DFT results

## monoclinic Zn₂P₂S₇ in C2, monoclinic, at a temperature of 300 K
r²SCAN results
50% quantile of the κ_L-weighted phonon frequency distribution: 39 cm-1
90% quantile of the κ_L-weighted phonon frequency distribution: 66 cm-1